At the r2SCAN meta-GGA level, Ge11Si18P3 [P1] shows a mean Ge Bader volume of 22.3 Å^3, a mean Si Bader volume of 19.0 Å^3 and a mean P Bader volume of 26.8 Å^3. According to r²SCAN+U+rVV10, Rb₂MnBrCl₅ [I4mm] has a mean Rb Bader volume of 26.2 Å^3, a mean Mn Bader volume of 8.5 Å^3, a mean Br Bader volume of 32.7 Å^3 and a mean Cl Bader volume of 29.2 Å^3. At the r2SCAN meta-GGA level, Sr₂ZrF₈ [I4̄2m] shows a mean Sr Bader volume of 17.4 Å^3, a mean Zr Bader volume of 9.3 Å^3 and a mean F Bader volume of 15.7 Å^3. According to r2SCAN meta-GGA, ScFeCo₄ [F4̄3m] has a mean Sc Bader volume of 9.9 Å^3, a mean Fe Bader volume of 13.5 Å^3 and a mean Co Bader volume of 13.1 Å^3. At the r2SCAN meta-GGA level, Mo₅Pt₃ [Cmmm] shows a mean Mo Bader volume of 13.8 Å^3 and a mean Pt Bader volume of 17.8 Å^3. At the r²SCAN+rVV10 level, Ca₃LaSe₄ [I4/mmm] shows a mean Ca Bader volume of 14.1 Å^3, a mean La Bader volume of 22.5 Å^3 and a mean Se Bader volume of 36.6 Å^3. At the r²SCAN+rVV10 level, vacancy-ordered double perovskite caesium hafnium iodide shows a mean Cs Bader volume of 40.0 Å^3, a mean Hf Bader volume of 13.9 Å^3 and a mean I Bader volume of 49.0 Å^3. At the r²SCAN+rVV10 level, C₁₄H₂₀Br₃IN₂ [C2/c] shows a mean C Bader volume of 10.3 Å^3, a mean H Bader volume of 6.2 Å^3, a mean N Bader volume of 13.8 Å^3, a mean I Bader volume of 46.4 Å^3 and a mean Br Bader volume of 40.4 Å^3. According to r²SCAN+U+rVV10, Tl₂CuBrCl₃ [Cmmm] has a mean Tl Bader volume of 29.8 Å^3, a mean Cu Bader volume of 10.4 Å^3, a mean Br Bader volume of 28.6 Å^3 and a mean Cl Bader volume of 26.7 Å^3. According to r2SCAN meta-GGA, Ba₅(BO₃)₃F [Pnma] has a mean Ba Bader volume of 24.3 Å^3, a mean B Bader volume of 1.7 Å^3, a mean O Bader volume of 16.5 Å^3 and a mean F Bader volume of 16.9 Å^3. According to r2SCAN meta-GGA, V6MoIr [Amm2] has a mean V Bader volume of 11.3 Å^3, a mean Mo Bader volume of 17.8 Å^3 and a mean Ir Bader volume of 22.1 Å^3. According to r2SCAN meta-GGA, Hf₄Ni₁₅Ga [P4/mmm] has a mean Hf Bader volume of 11.9 Å^3, a mean Ni Bader volume of 12.4 Å^3 and a mean Ga Bader volume of 11.2 Å^3. According to r2SCAN meta-GGA, La₅Ni₆In₁₁ [Cmmm] has a mean La Bader volume of 23.1 Å^3, a mean Ni Bader volume of 17.4 Å^3 and a mean In Bader volume of 24.0 Å^3. At the r2SCAN meta-GGA level, Pt₂CuSn [Pmmn] shows a mean Pt Bader volume of 18.6 Å^3, a mean Cu Bader volume of 11.0 Å^3 and a mean Sn Bader volume of 14.2 Å^3. According to r2SCAN meta-GGA, Sc₂Co₃Pd [P6₃/mmc] has a mean Sc Bader volume of 11.0 Å^3, a mean Co Bader volume of 15.2 Å^3 and a mean Pd Bader volume of 20.7 Å^3. According to r2SCAN meta-GGA, Mg₄NiBi [Immm] has a mean Mg Bader volume of 8.9 Å^3, a mean Ni Bader volume of 37.3 Å^3 and a mean Bi Bader volume of 56.6 Å^3. At the r2SCAN meta-GGA level, CeCo₉Si₄ [I4/mcm] shows a mean Ce Bader volume of 18.3 Å^3, a mean Co Bader volume of 11.5 Å^3 and a mean Si Bader volume of 12.3 Å^3. At the r²SCAN+rVV10 level, C₁₇H₁₃N₃O₂S [P1̄] shows a mean C Bader volume of 9.7 Å^3, a mean H Bader volume of 5.7 Å^3, a mean O Bader volume of 18.7 Å^3, a mean N Bader volume of 15.5 Å^3 and a mean S Bader volume of 26.1 Å^3. At the r2SCAN meta-GGA level, NiMnTe [F-43m] shows a mean Ni Bader volume of 13.9 Å^3, a mean Mn Bader volume of 12.9 Å^3 and a mean Te Bader volume of 27.0 Å^3. According to r2SCAN meta-GGA, Nb₂VFe₃ [R3̄m] has a mean Nb Bader volume of 15.5 Å^3, a mean V Bader volume of 11.4 Å^3 and a mean Fe Bader volume of 13.6 Å^3. At the r²SCAN+rVV10 level, ErMo(CN)8·4H2O [P4/nmm] shows a mean Er Bader volume of 12.5 Å^3, a mean Mo Bader volume of 9.9 Å^3, a mean C Bader volume of 10.3 Å^3, a mean O Bader volume of 18.2 Å^3, a mean N Bader volume of 21.1 Å^3 and a mean H Bader volume of 1.9 Å^3. At the r²SCAN+rVV10 level, Ba2SbTe5 [I4mm] shows a mean Ba Bader volume of 29.5 Å^3, a mean Sb Bader volume of 29.8 Å^3 and a mean Te Bader volume of 42.1 Å^3. At the r2SCAN meta-GGA level, La6Ag3Al [P21/m] shows a mean La Bader volume of 27.5 Å^3, a mean Ag Bader volume of 32.1 Å^3 and a mean Al Bader volume of 34.3 Å^3. According to r2SCAN meta-GGA, Sr4Mg3Rh2 [C2/m] has a mean Sr Bader volume of 27.7 Å^3, a mean Mg Bader volume of 23.0 Å^3 and a mean Rh Bader volume of 47.6 Å^3. According to r2SCAN meta-GGA, Ca₃Pd₈Au [R3m] has a mean Ca Bader volume of 13.1 Å^3, a mean Pd Bader volume of 19.5 Å^3 and a mean Au Bader volume of 23.1 Å^3. At the r2SCAN meta-GGA level, orthorhombic Mo₉Se₁₁ shows a mean Mo Bader volume of 14.3 Å^3 and a mean Se Bader volume of 28.9 Å^3. At the r2SCAN meta-GGA level, Zr₅AlSb₃ [P6₃/mcm] shows a mean Zr Bader volume of 16.8 Å^3, a mean Al Bader volume of 19.4 Å^3 and a mean Sb Bader volume of 29.2 Å^3. At the r2SCAN meta-GGA level, MoIrSi [Pnma] shows a mean Mo Bader volume of 14.0 Å^3, a mean Ir Bader volume of 19.2 Å^3 and a mean Si Bader volume of 9.3 Å^3. At the r2SCAN meta-GGA level, Y₁₂Ni₅Sn [Immm] shows a mean Y Bader volume of 21.7 Å^3, a mean Ni Bader volume of 28.2 Å^3 and a mean Sn Bader volume of 47.2 Å^3. According to r2SCAN meta-GGA, Ti₃Pt₃Al₂ [P6₃/mcm] has a mean Ti Bader volume of 11.4 Å^3, a mean Pt Bader volume of 26.7 Å^3 and a mean Al Bader volume of 6.1 Å^3. According to r2SCAN meta-GGA, Fe₃PdAs₄ [Pm] has a mean Fe Bader volume of 11.0 Å^3, a mean Pd Bader volume of 15.7 Å^3 and a mean As Bader volume of 17.8 Å^3. According to r²SCAN+rVV10, C₁₀H₈CdClN₃O₂ [P1̄] has a mean Cd Bader volume of 16.2 Å^3, a mean C Bader volume of 9.6 Å^3, a mean O Bader volume of 17.7 Å^3, a mean N Bader volume of 12.2 Å^3, a mean H Bader volume of 6.2 Å^3 and a mean Cl Bader volume of 32.2 Å^3.